La3YSe6 (R-3c)
functional: r²SCAN+rVV10
volume of the conventional unit cell (hexagonal axes): 1628 Å³
number of formula units Z: 6

RhBiS (P2₁3)
functional: HISS
volume of the unit cell: 230.3 Å³
number of formula units Z: 4

c-trihafnium tetranitride
functional: GGA-PBEsol
volume of the conventional unit cell: 294.2 Å³
number of formula units Z: 4

iron monoxide (FeO) (P4₂/mmc)
functional: GGA-PBE
remark: not the ground state
volume of the unit cell: 41.43 Å³
number of atoms in the cell: 4

rock-salt lutetium monosulfide
functional: WC
unit cell volume (8 atoms): 150.6 Å³

Be₃ZnS₃Se (P3m1)
functional: GGA-PBEsol
unit-cell volume (8 atoms): 129.5 Å³

BaRu₂P₂ (I4/mmm)
functional: r²SCAN
cell volume: 200.7 Å³
number of formula units Z: 2

Zn2Gd (Fd-3m)
functional: GGA-PBEsol
conventional cell volume (24 atoms): 443.6 Å³

Ba₄Bi₂I (I-42d)
functional: r²SCAN+rVV10
volume of the conventional unit cell: 1184 Å³
number of atoms in the cell: 28

Pb₂Cr₂Te₅ (P-3m1)
functional: rVV10
volume of the conventional unit cell (Z = 1): 268.1 Å³
volume per atom: 29.79 Å³

Ca₂Rh₂Zn (C2/c)
functional: r²SCAN
cell volume V: 406.4 Å³
number of formula units Z: 4

Hg3Cd (P63/mmc)
functional: GGA-PBE
remark: doubtful
unit-cell volume: 205.5 Å³
number of formula units Z: 2
volume per atom: 25.69 Å³

Sn₇Ge₃PbSi (P3m1)
functional: HSE12
unit cell volume: 369.5 Å³
number of formula units Z: 1
volume per atom: 30.79 Å³

PdF2-type magnesium difluoride
functional: LDA
volume of the conventional unit cell: 115.4 Å³
number of atoms in the cell: 12

Hf₂TiSe₆ (C2/m)
functional: r²SCAN+rVV10
volume of the conventional unit cell: 447.8 Å³
number of atoms in the cell: 18

Na₅Hg₃ (P6₃/mcm)
functional: GGA-PBE
conventional cell volume (Z = 2): 465.9 Å³

TaSi (Cmcm)
functional: r²SCAN+rVV10+SOC
conventional cell volume (8 atoms): 120.1 Å³

Mg₆Ga₃Si₂Ge (C2)
functional: HISS
volume of the unit cell (24 atoms): 466.1 Å³

TiZr₃S₆Se₂ (R-3m)
functional: PET-OMAD-S (machine-learned potential)
unit-cell volume (hexagonal axes): 796.1 Å³
number of formula units Z: 3
volume per atom: 22.11 Å³

spinel mercury thioindate
functional: HSE
conventional cell volume: 1303 Å³
number of formula units Z: 8

ScRh3B2 (P6/mmm)
functional: r²SCAN
conventional cell volume: 75.30 Å³
number of formula units Z: 1

In₂Al₂O₃S₃ (R3)
functional: GGA-PBE
cell volume V (hexagonal axes, Z = 3): 451.0 Å³

RuIrNi2Cu8 (I4/mmm)
functional: GGA-PBEsol
unit cell volume: 279.3 Å³
number of formula units Z: 2
volume per atom: 11.64 Å³

Pu4Se3S (Pm-3m)
functional: MACE-MPA-0 (machine-learned potential)
cell volume: 196.2 Å³
number of formula units Z: 1

Lu2SbO2 (I4/mmm)
functional: MACE-MPA-0 (machine-learned potential)
unit-cell volume: 184.2 Å³
number of atoms in the cell: 10

NbW4 (R-3m)
functional: r²SCAN
unit cell volume (hexagonal axes): 243.5 Å³
number of atoms in the cell: 15

WHf₂ReSe₈ (Pmm2)
functional: PBE+D3(BJ)
unit cell volume: 257.3 Å³
number of formula units Z: 1

KInBa2Br6 (R3)
functional: PET-OMAD-S (machine-learned potential)
unit-cell volume (hexagonal axes): 1227 Å³
number of formula units Z: 3

BaMn2As2 (I4/mmm)
functional: r²SCAN+rVV10
cell volume (10 atoms): 229.2 Å³

B2 PdCu (Pm-3m)
functional: r²SCAN
conventional cell volume (Z = 1): 26.57 Å³

BaSrHfGeO6 (Pmmm)
functional: r²SCAN+rVV10
unit-cell volume (Z = 1): 127.0 Å³

In₂Ga₂NP₂As (Pmm2)
functional: HSE03
volume of the unit cell: 166.5 Å³
number of atoms in the cell: 8